DFT results

barium manganese tetrafluoride in I41/amd | r2SCAN+U | number of 5p electrons per barium atom in filled states: 5.9 | barycentre of the filled part of the Ba 5p band referenced to the valence band edge E_v: -10.27 eV | number of 3d electrons per manganese atom in filled states: 5.2 | barycentre of the filled part of the Mn 3d band referenced to the valence band edge E_v: -1.55 eV | number of 2p electrons per fluorine atom in filled states: 5.8 | barycentre of the filled part of the F 2p band referenced to the valence band edge E_v: -3.34 eV
C10H10N4S in P-1 | r2SCAN+rVV10 | number of 2p electrons per carbon atom in filled states: 2.7 | barycentre of the filled part of the C 2p band referenced to the valence band edge E_v: -5.13 eV | number of 1s electrons per hydrogen atom in filled states: 0.7 | barycentre of the filled part of the H 1s band referenced to the valence band edge E_v: -6.01 eV | number of 2p electrons per nitrogen atom in filled states: 3.1 | barycentre of the filled part of the N 2p band referenced to the valence band edge E_v: -5.32 eV
ZrAt2 in P21/m | r2SCAN+rVV10 | number of 4d electrons per zirconium atom in filled states: 3.2 | barycentre of the filled part of the Zr 4d band referenced to the valence band edge E_v: -1.98 eV | number of 6p electrons per astatine atom in filled states: 5.1 | barycentre of the filled part of the At 6p band referenced to the valence band edge E_v: -3.88 eV
Y2MgSnN in P4/mmm | r2SCAN meta-GGA | number of 2p electrons per nitrogen atom in filled states: 4.4 | occupied N 2p band center relative to the Fermi level: -4.28 eV
Mg2Ir2Ge in C2/c | r2SCAN meta-GGA | number of 5d electrons per iridium atom in filled states: 8.4 | occupied Ir 5d band center relative to the Fermi level: -2.81 eV | number of 4s electrons per germanium atom in filled states: 1.5 | occupied Ge 4s band center relative to the Fermi level: -9.38 eV | number of 4p electrons per germanium atom in filled states: 3.1 | occupied Ge 4p band center relative to the Fermi level: -4.26 eV
Rb2KRhH6 in Fm-3m | r2SCAN meta-GGA | number of 4p electrons per rubidium atom in filled states: 6.0 | barycentre of the filled part of the Rb 4p band referenced to the valence band edge E_v: -10.18 eV | number of 3p electrons per potassium atom in filled states: 6.0 | barycentre of the filled part of the K 3p band referenced to the valence band edge E_v: -13.75 eV | number of 4d electrons per rhodium atom in filled states: 8.3 | barycentre of the filled part of the Rh 4d band referenced to the valence band edge E_v: -0.83 eV
YCo6Si6 in P6/mmm | r2SCAN meta-GGA | number of 4d electrons per yttrium atom in filled states: 2.6 | occupied Y 4d band center relative to the Fermi level: -3.98 eV | number of 3d electrons per cobalt atom in filled states: 8.0 | occupied Co 3d band center relative to the Fermi level: -2.03 eV | number of 3p electrons per silicon atom in filled states: 2.8 | occupied Si 3p band center relative to the Fermi level: -4.37 eV
BaLaIn2 in P4/mmm | r2SCAN meta-GGA | number of 5p electrons per barium atom in filled states: 5.9 | occupied Ba 5p band center relative to the Fermi level: -14.23 eV | number of 5d electrons per lanthanum atom in filled states: 2.2 | occupied La 5d band center relative to the Fermi level: -1.89 eV | number of 4f electrons per lanthanum atom in filled states: 0.1 | occupied La 4f band center relative to the Fermi level: -1.00 eV
Ba2Zn4InGa3 in P-4m2 | r2SCAN meta-GGA | number of 5p electrons per indium atom in filled states: 2.7 | occupied In 5p band center relative to the Fermi level: -2.58 eV | number of 4s electrons per gallium atom in filled states: 1.6 | occupied Ga 4s band center relative to the Fermi level: -5.93 eV | number of 4p electrons per gallium atom in filled states: 3.1 | occupied Ga 4p band center relative to the Fermi level: -2.07 eV
C10H12O8 in P-1 | r2SCAN+rVV10 | number of 2p electrons per carbon atom in filled states: 2.4 | barycentre of the filled part of the C 2p band referenced to the valence band edge E_v: -4.69 eV | number of 1s electrons per hydrogen atom in filled states: 0.7 | barycentre of the filled part of the H 1s band referenced to the valence band edge E_v: -4.45 eV | number of 2p electrons per oxygen atom in filled states: 4.4 | barycentre of the filled part of the O 2p band referenced to the valence band edge E_v: -3.14 eV
VFeCoRu in Pmmm | r2SCAN meta-GGA | number of 4d electrons per ruthenium atom in filled states: 7.4 | occupied Ru 4d band center relative to the Fermi level: -3.39 eV
D023 MgAg3 | r2SCAN meta-GGA | number of 4d electrons per silver atom in filled states: 9.9 | occupied Ag 4d band center relative to the Fermi level: -5.11 eV
Rh2Pt2Cu in C2/m | r2SCAN meta-GGA | number of 4d electrons per rhodium atom in filled states: 8.2 | occupied Rh 4d band center relative to the Fermi level: -2.80 eV | number of 5d electrons per platinum atom in filled states: 8.9 | occupied Pt 5d band center relative to the Fermi level: -3.72 eV | number of 3d electrons per copper atom in filled states: 9.7 | occupied Cu 3d band center relative to the Fermi level: -2.48 eV
MgSnP2O7 in P-1 | r2SCAN meta-GGA | number of 2p electrons per oxygen atom in filled states: 5.1 | barycentre of the filled part of the O 2p band referenced to the valence band edge E_v: -4.46 eV
YPdAuZn in R3m | r2SCAN meta-GGA | number of 4d electrons per yttrium atom in filled states: 2.2 | occupied Y 4d band center relative to the Fermi level: -2.74 eV | number of 4d electrons per palladium atom in filled states: 9.5 | occupied Pd 4d band center relative to the Fermi level: -3.20 eV | number of 5d electrons per gold atom in filled states: 9.6 | occupied Au 5d band center relative to the Fermi level: -5.19 eV
BaSrCu2P2 in P-3m1 | r2SCAN meta-GGA | number of 5p electrons per barium atom in filled states: 6.0 | occupied Ba 5p band center relative to the Fermi level: -13.88 eV | number of 3d electrons per copper atom in filled states: 9.8 | occupied Cu 3d band center relative to the Fermi level: -3.21 eV | number of 3p electrons per phosphorus atom in filled states: 4.7 | occupied P 3p band center relative to the Fermi level: -2.95 eV
orthorhombic perovskite potassium metaniobate | r2SCAN meta-GGA | number of 3p electrons per potassium atom in filled states: 6.0 | barycentre of the filled part of the K 3p band referenced to the valence band edge E_v: -11.17 eV | number of 4d electrons per niobium atom in filled states: 2.6 | barycentre of the filled part of the Nb 4d band referenced to the valence band edge E_v: -3.54 eV | number of 2p electrons per oxygen atom in filled states: 4.9 | barycentre of the filled part of the O 2p band referenced to the valence band edge E_v: -2.20 eV
BaMnMoO6 in P312 | r2SCAN+U | number of 2p electrons per oxygen atom in filled states: 4.9 | barycentre of the filled part of the O 2p band referenced to the valence band edge E_v: -2.38 eV
Ba2SnF8 in C2/m | r2SCAN meta-GGA | number of 5p electrons per barium atom in filled states: 5.9 | barycentre of the filled part of the Ba 5p band referenced to the valence band edge E_v: -8.65 eV | number of 5s electrons per tin atom in filled states: 0.5 | barycentre of the filled part of the Sn 5s band referenced to the valence band edge E_v: -6.01 eV | number of 5p electrons per tin atom in filled states: 0.7 | barycentre of the filled part of the Sn 5p band referenced to the valence band edge E_v: -3.80 eV
CrPdPt4 in Pmmm | r2SCAN meta-GGA | number of 3d electrons per chromium atom in filled states: 4.9 | occupied Cr 3d band center relative to the Fermi level: -2.13 eV | number of 4d electrons per palladium atom in filled states: 9.2 | occupied Pd 4d band center relative to the Fermi level: -2.87 eV | number of 5d electrons per platinum atom in filled states: 8.9 | occupied Pt 5d band center relative to the Fermi level: -3.42 eV
La3AuGe2 in Pnma | r2SCAN meta-GGA | number of 5d electrons per lanthanum atom in filled states: 2.1 | occupied La 5d band center relative to the Fermi level: -1.98 eV | number of 4f electrons per lanthanum atom in filled states: 0.2 | occupied La 4f band center relative to the Fermi level: -1.55 eV | number of 5d electrons per gold atom in filled states: 9.5 | occupied Au 5d band center relative to the Fermi level: -5.30 eV
Hf2Ta2C3 in C2/m | r2SCAN meta-GGA | number of 5d electrons per hafnium atom in filled states: 2.9 | number of 5d electrons per tantalum atom in filled states: 3.7 | number of 2p electrons per carbon atom in filled states: 3.3 | occupied C 2p band center relative to the Fermi level: -4.45 eV
TaNbNi4Ir2 in Amm2 | r2SCAN meta-GGA | number of 5d electrons per tantalum atom in filled states: 4.0 | occupied Ta 5d band center relative to the Fermi level: -3.68 eV | number of 4d electrons per niobium atom in filled states: 4.3 | occupied Nb 4d band center relative to the Fermi level: -3.47 eV | number of 3d electrons per nickel atom in filled states: 8.8 | occupied Ni 3d band center relative to the Fermi level: -2.22 eV
Rb2MnZr3S8 in R3m | r2SCAN+rVV10 | number of 4p electrons per rubidium atom in filled states: 6.0 | barycentre of the filled part of the Rb 4p band referenced to the valence band edge E_v: -11.26 eV | number of 3d electrons per manganese atom in filled states: 5.3 | barycentre of the filled part of the Mn 3d band referenced to the valence band edge E_v: -2.62 eV | number of 4d electrons per zirconium atom in filled states: 2.6 | number of 3p electrons per sulfur atom in filled states: 4.8
Mg2Pd2Pt4P in I4/mmm | r2SCAN meta-GGA | number of 4d electrons per palladium atom in filled states: 9.4 | occupied Pd 4d band center relative to the Fermi level: -3.47 eV | number of 5d electrons per platinum atom in filled states: 9.1 | occupied Pt 5d band center relative to the Fermi level: -3.75 eV | number of 3p electrons per phosphorus atom in filled states: 3.4 | occupied P 3p band center relative to the Fermi level: -6.87 eV
LaSc2Ni9 in R-3m | r2SCAN meta-GGA | number of 5d electrons per lanthanum atom in filled states: 2.7 | occupied La 5d band center relative to the Fermi level: -2.92 eV | number of 4f electrons per lanthanum atom in filled states: 0.3 | occupied La 4f band center relative to the Fermi level: -1.91 eV | number of 3d electrons per scandium atom in filled states: 1.9 | occupied Sc 3d band center relative to the Fermi level: -2.39 eV
β-cerium disulfide | r2SCAN meta-GGA | number of 5d electrons per cerium atom in filled states: 1.8 | number of 4f electrons per cerium atom in filled states: 1.2 | occupied Ce 4f band center relative to the Fermi level: -0.44 eV | number of 3p electrons per sulfur atom in filled states: 4.5 | occupied S 3p band center relative to the Fermi level: -3.53 eV
C12H10O2S2 in P21/c | r2SCAN+rVV10 | number of 3p electrons per sulfur atom in filled states: 3.7 | barycentre of the filled part of the S 3p band referenced to the valence band edge E_v: -2.96 eV
RbKCoO3 in P21/m | r2SCAN+U | number of 4p electrons per rubidium atom in filled states: 5.9 | barycentre of the filled part of the Rb 4p band referenced to the valence band edge E_v: -10.15 eV | number of 3p electrons per potassium atom in filled states: 5.9 | barycentre of the filled part of the K 3p band referenced to the valence band edge E_v: -12.87 eV | number of 3d electrons per cobalt atom in filled states: 6.9 | barycentre of the filled part of the Co 3d band referenced to the valence band edge E_v: -4.04 eV
KHg2(SO3)Cl3 in Cmc21 | r2SCAN+rVV10 | number of 3p electrons per potassium atom in filled states: 6.0 | barycentre of the filled part of the K 3p band referenced to the valence band edge E_v: -11.15 eV | number of 5d electrons per mercury atom in filled states: 9.9 | barycentre of the filled part of the Hg 5d band referenced to the valence band edge E_v: -5.45 eV | number of 3p electrons per sulfur atom in filled states: 1.9 | barycentre of the filled part of the S 3p band referenced to the valence band edge E_v: -6.27 eV
RbAuI2Cl2 in P21/c | r2SCAN+rVV10 | number of 4p electrons per rubidium atom in filled states: 6.0 | barycentre of the filled part of the Rb 4p band referenced to the valence band edge E_v: -9.71 eV | number of 5d electrons per gold atom in filled states: 9.2 | barycentre of the filled part of the Au 5d band referenced to the valence band edge E_v: -4.01 eV | number of 5p electrons per iodine atom in filled states: 5.3 | barycentre of the filled part of the I 5p band referenced to the valence band edge E_v: -1.26 eV
CrIrSbO6 in P42nm | r2SCAN+U | number of 5p electrons per antimony atom in filled states: 1.0 | barycentre of the filled part of the Sb 5p band referenced to the valence band edge E_v: -6.71 eV | number of 2p electrons per oxygen atom in filled states: 5.0 | barycentre of the filled part of the O 2p band referenced to the valence band edge E_v: -4.75 eV